First-principles data

[r2SCAN] C3NNb6 (space group R3): electronic DOS at the Fermi energy = 0.56 per eV per atom